MgNiO$_{3}$ (space group Pnma) was studied in SevenNet-0 (machine-learned potential), where its bulk modulus B$_{0}$ equals 108 GPa.
Within r2SCAN, Ta$_{3}$W (space group Immm) is found to have a bulk modulus B$_{0}$ of 226 GPa.
MgLaPt$_{2}$Al$_{2}$ (space group P$\bar{3}$m1) was studied in PET-MAD-S 1.6 (machine-learned potential), where its bulk modulus B$_{0}$ equals 81 GPa.
double perovskite Sr$_{2}$NiMoO$_{6}$ (space group I4/m) was studied in r2SCAN+U, where its bulk modulus B$_{0}$ equals 152 GPa.
C$_{7}$H$_{7}$BrN$_{2}$O (space group P2$_{1}$) was studied in r2SCAN+rVV10, where its bulk modulus B$_{0}$ equals 14 GPa.
LiNbTeO$_{6}$ (space group R3) was studied in r2SCAN, where its bulk modulus B$_{0}$ equals 121 GPa.
NbPtB (space group Cmcm) was studied in r2SCAN, where its bulk modulus B$_{0}$ equals 273 GPa.
Co2HfGe2 (space group I4/mmm) was studied in PBEsol, where its bulk modulus B$_{0}$ equals 183 GPa.
Ta$_{2}$Co$_{3}$NiSi$_{4}$ (space group C222) (constrained to the Hf$_{2}$Co$_{3}$NiSi$_{4}$ lattice) was studied in PBEsol, where its bulk modulus B$_{0}$ equals 185 GPa.
Sr2CeHfO6 (space group P21/c) was studied in r2SCAN, where its bulk modulus B$_{0}$ equals 142 GPa.
Ti$_{6}$CO$_{2}$ (space group P$\bar{3}$1m) was studied in PBEsol, where its bulk modulus B$_{0}$ equals 200 GPa.
V2Ru (space group P-3m1) was studied in PET-OMat-S (machine-learned potential), where its bulk modulus B$_{0}$ equals 226 GPa.